Calculated properties

At the r2SCAN level, PdPt2NiGe2 (P3m1) (+1.5% uniaxial strain along [1-100]) shows a mean transverse strain of -0.611 %.
According to PBEsol, CrRuFe$_{2}$ (P4/mmm, tetragonal) (+2.4% uniaxial strain parallel to [110]) (remark: doubtful) has a mean transverse strain of -0.533 %.
At the HSE06 level, La$_{3}$YLu$_{2}$O$_{9}$ (P3m1, trigonal) (+1% uniaxial strain parallel to [0001]) shows a mean transverse strain of -0.245 %.
According to r2SCAN, Ba3FeSn2O9 (P-3m1) (-1.6% uniaxial strain along [11-20]) has a mean transverse strain of 0.535 %.
At the HSE06 level, ordered In$_{0.5}$Al$_{0.5}$P$_{0.5}$As$_{0.5}$ (P3m1, trigonal) (-1.5% uniaxial strain parallel to [1$\bar{1}$00]) shows a mean transverse strain of 0.384 %.
According to r2SCAN, Ni5Si (P-62m) (+0.75% uniaxial strain along [11-20]) has a mean transverse strain of -0.252 %.
At the r2SCAN level, ordered HgSe$_{0.8}$Te$_{0.2}$ (R3m, rhombohedral) (+1.2% uniaxial strain parallel to [0001]) shows a mean transverse strain of -0.371 %.
According to r2SCAN, Zr$_{2}$S (P6$_{3}$/mmc, hexagonal) (+1.5% uniaxial strain parallel to [0001]) has a mean transverse strain of -0.430 %.
At the r2SCAN level, Hf9Ta2NbO3 (P-3m1) (-2.25% uniaxial strain along [0001]) shows a mean transverse strain of 0.499 %.